Simulation summary

With PBEsol, we obtain for In₅Ga₂As₃Sb₄ in R3m, No. 160 a cell volume (hexagonal axes, Z = 3) of 1267 Å³.

Calculations on GaAlN₂ in P3m1, No. 156 with SevenNet-0+D3(BJ) (machine-learned potential) yield a cell volume (4 atoms) of 43.75 Å³.

Calculations on Sr₂CoSn₂O₇ in P4̄2₁m, No. 113 with PBE+U yield a cell volume of 412.1 Å³ and a number of atoms in the cell of 24.

Calculations on cesium tetrafluoroargentate(III) (CsAgF₄) in I4/mcm, No. 140 with r2SCAN+rVV10 yield a cell volume of 467.8 Å³ and a number of atoms in the cell of 24.